Simulation summary

With MS1, we obtain for B3PAsSb [Cm] (remark: doubtful: it includes the strain energy of another functional's geometry) an energy of formation of -0.04 eV per atom. With HSE06, we obtain for Hf2SnSb3 [P-4m2] a density of states within about 0.2 eV of the Fermi level of 0.337 states/eV per atom. Calculations on V_K in KNa2O(OH) [I4mm] with r2SCAN with HSE06 band edges (remark: further charges may be stable) yield a transition level above valence band (0/-1) of 1.28 eV and a transition level below conduction band (0/-1) of 2.56 eV. Calculations on Y3InN [Pm-3m] with r²SCAN yield a phonon-limited resistivity at 300 K along the best direction in r2SCAN, with any correction for spin-orbit coupling of 24.85 μΩ cm. With r2SCAN+rVV10, we obtain for C11H12N2O2 [P-1] an energy above hull of 264 meV/atom, a cohesive energy of 4.85 eV/atom and a density of 1.40 g/cm³. With HSE06, we obtain for Al_Si–B_Si in alpha-quartz SiO2 [P3221] (remark: the host may rearrange around Al_Si–B_Si(+1)) a net spin moment (charge +1) of 1 μB. Calculations on Na2Ni(SeO4)2·2H2O [P-1] with r2SCAN+U yield a highest phonon frequency of 3480 cm-1, a highest longitudinal phonon frequency at gamma of 3480 cm-1, a mean phonon frequency of 657 cm-1, a Debye temperature of the mean phonon frequency of 1260 K, a widest phonon gap of 1586 cm-1 and a zero point energy of 122.1 meV/atom. Calculations on Ca2Ti7O16 [R-3] with r²SCAN yield a mean Bader basin volume (Ca) of 11.3 Å³, a mean Bader basin volume (Ti) of 6.9 Å³ and a mean Bader basin volume (O) of 11.8 Å³. Calculations on H_i in KCu4AsS4 [P21] (under the most favorable growth conditions for the defect) with r2SCAN with HSE06 band edges yield a formation energy with Fermi level in mid gap of 1.60 eV. Calculations on Co5IrTe12 [C2/m] with r2SCAN+rVV10 yield a states at the Fermi level of 0.45 per eV per atom. With MVS, we obtain for CsYSeTe [R3m] a mean electron mass of 0.55 electron masses. With PBEsol+SOC, we obtain for LuPtIn [P-62m] a superconducting gap of 0.080 meV, a London penetration depth of 67 nm, a coherence length of 680 nm, a Sommerfeld coefficient with phonon enhancement of 7.0 mJ/(K² mol of formula units), a states of both spins at Fermi level of 0.68 per eV per atom and a plasma energy of 3.6 eV. With HSE06, we obtain for layered perovskite Sr2MoO4 a net moment of 0.00 μB per atom. With r²SCAN, we obtain for KLi4Pb8 [I4/mmm] an energy of formation of -0.25 eV per atom. With PET-OMAD-S+D3(BJ) (machine-learned potential), we obtain for Mg3STe2 [P-3m1] (ε_biax = -1% in the (10-10) plane) a volume of 21.5 Å³ per atom. With GGA-PBEsol, we obtain for Cd3WN4 [I-42m] a shear modulus (Hill average) of 39.25 GPa, a Young's modulus (Hill average) of 107.0 GPa, an elastic constant C11 of 170.3 GPa, an elastic constant C12 of 110.1 GPa and an elastic constant C13 of 111.2 GPa. With r²SCAN, we obtain for Sc2NbRh5 [Pbam] an interband ε2 (0.5 eV) of 93, an interband ε2 (0.75 eV) of 58, an interband ε2 (1 eV) of 43, an interband ε2 (1.25 eV) of 38, an interband ε2 (1.5 eV) of 33 and an interband ε2 (2 eV) of 25. With PBEsol+D3(BJ), we obtain for Ca2MgO3 [P-3m1] an elastic constant C13 of 71.58 GPa, an elastic constant C33 of 262.3 GPa, an elastic constant C44 of 99.77 GPa, a Poisson's ratio (Hill average) of 0.219, a longitudinal speed of sound in a polycrystal of 8.464 km/s and a transverse speed of sound in a polycrystal of 5.079 km/s. With r2SCAN+rVV10, we obtain for a-Al–Si–O (21 at.% Al, 15.8 at.% Si and 63.2 at.% O) (remark: a learned potential made the glass) a Cahill-Pohl minimum thermal conductivity at 300 K of 1.2 W/(m K), a Cahill-Pohl minimum thermal conductivity at high temperature of 1.5 W/(m K), a longitudinal speed of sound of 6.78 km/s and a transverse speed of sound of 3.88 km/s. Calculations on Cu2ZnSiTe2S2 [Fmm2] with r²SCAN yield an energy above hull of 81 meV/atom, a cohesive energy of 3.43 eV/atom, a density of 5.09 g/cm³ and a formation energy with spin-orbit coupling of -0.378 eV/atom. Calculations on O vacancy in C16H13ClO2S [P-1] (site 2i at 0.31 0.68 0.3, in equilibrium with the phases into which the crystal would decompose) with r2SCAN+rVV10 with HSE06 band edges (remark: Its formation energy is below zero at every Fermi level, so either the crystal takes up this defect in bulk, or a competing phase that would limit it isn't listed) yield a formation energy with Fermi level at valence band top (charge 0) of -1.27 eV. With HSE06+SOC, we obtain for cubic WO3 a undoped Seebeck coefficient (900 K) of -651 μV/K. Calculations on conduction electrons in AgCuCdSiSe4 [I-4] with r2SCAN+SOC (remark: The undoped crystal's own electrons and holes change the coefficient by 10 μV/K or more up to 10¹⁸ per cm³ at 900 K, and the second set's often at heavier doping and lower temperature too. Those values hang on the gap, and on giving electrons and holes the same relaxation time. r2SCAN usually makes a gap too narrow. HSE06 gives these bands a gap of 1.32 eV) yield a Seebeck coefficient at 900 K (doping 1e+18 per cm³) of -300 μV/K, a Seebeck coefficient at 900 K (doping 1e+19 per cm³) of -189 μV/K and a Seebeck coefficient at 900 K (doping 1e+20 per cm³) of -76 μV/K. Calculations on RbMnVI6 [C2] with r2SCAN+U+rVV10 shifted to the HSE06 gap yield a refractive index at long wavelengths of 2.06, an electronic permittivity of 4.23, a refractive index at 589 nm of 2.09, a birefringence at long wavelengths of 0.096, a birefringence at 589 nm of 0.199 and an onset of direct absorption at 1 per μm of 1.76 eV.